First-principles data

C4H10O in P1 was studied in r2SCAN+rVV10, where its mean electron mass equals 2.30 electron masses.
double perovskite La$_2$CoPtO$_6$ was studied in r2SCAN+U, where its shear modulus equals 53 GPa and its Young's modulus equals 144 GPa.
Within r2SCAN, Ag$_2$Zn(CO$_3$)$_2$ in C2/m, #12 is found to have an energy above hull of 73 meV/atom, a cohesive energy of 4.70 eV/atom and a density of 5.44 g/cm³.
Within r2SCAN, Pd$_6$GaSn in P4/mmm, #123 is found to have a states at the Fermi level of 0.71 per eV per atom.